Simulation summary

At the r²SCAN level, the point defect Te_Cu (site 2 of 2) in enargite-type copper selenophosphate (1/12 substitution) shows a calculated gap between the highest occupied and lowest unoccupied levels of 0.000 eV. According to HSE, the point defect Au_Zn (site 2 of 2) in CdZn2S3 (P63mc) (1/16 substitution) has a calculated gap between the highest occupied and lowest unoccupied levels of 0.000 eV. At the MS0 level, Al substituting for Zn in CsZn4P3 (P4/mmm) (1 in 16) shows a calculated gap between the highest occupied and lowest unoccupied levels of 0.000 eV. According to GGA-PBEsol, Tl2Pb2Se3 (P-1) has a calculated gap between the highest occupied and lowest unoccupied levels of 0.141 eV. At the optB88-vdW level, InGaAlSb3 (P3m1) shows a calculated gap between the highest occupied and lowest unoccupied levels of 0.000 eV. At the HSE level, the point defect V_Se⁰ in a sheet of Ni5GaSe2 (cell size N_atoms = 32) shows a calculated gap between the highest occupied and lowest unoccupied levels of 0.000 eV. At the HSE level, a neutral F interstitial in La2NbO5 (I4/m) (32-atom cell) shows a calculated gap between the highest occupied and lowest unoccupied levels of 0.000 eV. At the HSE level, the point defect N_O (4-fold site) in NaUO3 (sodium uranate(V)) (Pnma) (1/24 substitution) shows a calculated gap between the highest occupied and lowest unoccupied levels of 0.225 eV, a total magnetic moment per cell of 7 μB and a maximum local spin moment of 0.870 μB. At the HSE level, As substituting for Se (site 4 of 6) in Cd5HgSe6 (Cm) (1 in 18) shows a calculated gap between the highest occupied and lowest unoccupied levels of 0.397 eV, a total magnetic moment per cell of 1 μB and a maximum local spin moment of 0.387 μB. At the GGA-PBEsol level, the point defect O_i⁰ in Ga6PAs2Sb3 (P3m1) (cell size N_atoms = 48) shows a calculated gap between the highest occupied and lowest unoccupied levels of 0.000 eV. According to GGA-PBEsol, the point defect Al_Sb⁰ (next to 4 Ga) in ordered Ga0.75Al0.25As0.5Sb0.5 (Pm) (cell size N_atoms = 32) has a calculated gap between the highest occupied and lowest unoccupied levels of 0.000 eV. At the optB88-vdW level, the point defect Zn_Co in CoAsO4 (Pnc2) (1/4 substitution) shows a calculated gap between the highest occupied and lowest unoccupied levels of 0.000 eV. According to r²SCAN0, Mo substituting for V in VInF3 (Pm-3m) (1 in 6) has a calculated gap between the highest occupied and lowest unoccupied levels of 0.000 eV. At the DD-RSH-CAM level, Pd substituting for Te in TeO3 (R-3c) (1 in 8) shows a calculated gap between the highest occupied and lowest unoccupied levels of 1.031 eV, a total magnetic moment per cell of 2 μB and a maximum local spin moment of 0.283 μB. At the HSE level, Ti substituting for In in Y2ScInN4 (Pmm2) (1 in 4) shows a calculated gap between the highest occupied and lowest unoccupied levels of 0.000 eV. At the HSE level, the point defect Ti_Al in CuAlCl4 (cuprous aluminum chloride) (I-4) (1/5 substitution) shows a calculated gap between the highest occupied and lowest unoccupied levels of 2.555 eV, a total magnetic moment per cell of 1 μB and a maximum local spin moment of 0.843 μB. At the DD-r²SCANH level, the point defect In_Sr in cubic double perovskite strontium aluminum tantalate (1/8 substitution) shows a calculated gap between the highest occupied and lowest unoccupied levels of 2.204 eV, a total magnetic moment per cell of 1 μB and a maximum local spin moment of 0.513 μB. At the GW (G0W0 from r²SCAN) level, the point defect V_B⁰ (site 1 of 3) in Al2B5N7 (Cm) (cell size N_atoms = 42) shows a calculated gap between the highest occupied and lowest unoccupied levels of 1.423 eV. According to GGA-PBEsol, the point defect Br_Se in ordered Hg0.75Zn0.25S0.5Se0.5 (Pmm2) (1/8 substitution) has a calculated gap between the highest occupied and lowest unoccupied levels of 0.000 eV. According to BEEF-vdW, ordered InAs0.4Sb0.6 (Cm) has a calculated gap between the highest occupied and lowest unoccupied levels of 0.000 eV. At the r²SCAN level, Hf substituting for Nb (6-fold site) in LuAlNb2O8 (P1) (1 in 6) shows a calculated gap between the highest occupied and lowest unoccupied levels of 1.150 eV. According to HSE, the point defect S_N in CaPdBN (P4/nmm) (1/8 substitution) (remark: doubtful: the cell isn't fully relaxed) has a calculated gap between the highest occupied and lowest unoccupied levels of 0.000 eV. According to GGA-PBEsol, a neutral Ir vacancy (site 1 of 3) in K3Ir2O6 (R-3) (44-atom cell) has a calculated gap between the highest occupied and lowest unoccupied levels of 0.137 eV. According to HSE, Ag3SiF7 (Cm) has a calculated gap between the highest occupied and lowest unoccupied levels of 2.861 eV.